{"formula": "Y3Au3Zn8", "sg": "C2/m", "xc": "r²SCAN", "bulk elastic modulus [GPa]": 99}
{"formula": "monoclinic In2SiTe6", "sg": "C2/c", "xc": "r2SCAN+rVV10", "bulk elastic modulus [GPa]": 16}
{"formula": "trigonal PtSe2Te2Zr", "sg": "P3m1", "xc": "rVV10", "bulk elastic modulus [GPa]": 39}
{"formula": "monoclinic B2Ni5", "sg": "C2/c", "xc": "r²SCAN", "bulk elastic modulus [GPa]": 249}